DFT results

Calculations on Fe2P-type Pd2Ge with r2SCAN meta-GGA yield a unit cell volume (Z = 3) of 135.7 Å³.
With GGA-PBEsol, we obtain for Hf3Mn2Pd (P4/mmm) a conventional cell volume of 95.73 Å³, a number of formula units Z of 1 and a volume per atom of 15.96 Å³.
With GGA-PBEsol, we obtain for Zr3AlC (Pm-3m) a conventional cell volume of 89.75 Å³ and a number of atoms in the cell of 5.
Calculations on Ca4Y4Mn2Fe2GaZr3O24 (Cc) with r2SCAN meta-GGA yield a unit cell volume of 1878 Å³, a number of atoms in the cell of 160 and a volume per atom of 11.74 Å³.
Calculations on rock-salt GaAs (Fm-3m) with r2SCAN meta-GGA yield a unit cell volume (8 atoms) of 151.5 Å³ and a volume per atom of 18.94 Å³.
Calculations on SnSi3O8 (P2/m) with r2SCAN meta-GGA yield a cell volume V of 105.7 Å³ and a number of formula units Z of 1.
Calculations on Hf2CoSi2 (C2/m) with SevenNet-0 (machine-learned potential) yield a cell volume V of 312.0 Å³ and a number of atoms in the cell of 20.
Calculations on La2Pd4Sn3Si (P-4m2) with MS-PBEl yield a volume of the unit cell of 214.9 Å³, a number of atoms in the cell of 10 and a volume per atom of 21.49 Å³.
Calculations on FeS (C2) with r2SCAN+rVV10 yield a unit cell volume (12 atoms) of 220.0 Å³ and a volume per atom of 18.33 Å³.
With r2SCAN meta-GGA, we obtain for MgGeSe2 (P-3m1) a cell volume V (4 atoms) of 87.88 Å³ and a volume per atom of 21.97 Å³.
With MS2, we obtain for AlB2-type HfB2 (P6/mmm) a unit-cell volume of 29.25 Å³, a number of atoms in the cell of 3 and a volume per atom of 9.750 Å³.
With HSE06 hybrid DFT, we obtain for Hf2FeSi (Cmcm) (remark: doubtful: it relaxed to a cell whose proportions differ from the given one's by over 8%) a unit cell volume (Z = 4) of 274.1 Å³ and a volume per atom of 17.13 Å³.